DFT results

Task: estimate the r2SCAN shifted to the HSE06 gap result for SmBS$_{3}$ (Pna2$_{1}$).
Answer: zero-frequency electronic refractive index 2.47, high-frequency dielectric constant 6.10, index of refraction at 589 nm 2.60, birefringence Δn at long wavelengths 0.097, birefringence value (Δn) at λ = 589 nm 0.113 and V$_{d}$ 14

Task: estimate the r2SCAN+rVV10 shifted to the HSE06 gap result for ordered NaMg$_{0.5}$Zn$_{0.5}$Bi (Ibam).
Answer: zero-frequency electronic refractive index 3.68, high-frequency dielectric constant 13.5, index of refraction at 589 nm 4.29, birefringence Δn at long wavelengths 0.421, birefringence value (Δn) at λ = 589 nm 0.092 and direct absorption onset at α = 1 μm⁻¹ 0.71 eV

Q: What does r2SCAN shifted to the HSE06 gap give for CoAuS$_{2}$ (R$\bar{3}$m)?
A: The zero-frequency electronic refractive index is 3.24, the high-frequency dielectric constant is 10.5, the index of refraction at 589 nm is 3.67, the birefringence Δn at long wavelengths is 0.117, the birefringence value (Δn) at λ = 589 nm is 0.126 and the direct absorption onset at α = 1 μm⁻¹ is 2.70 eV.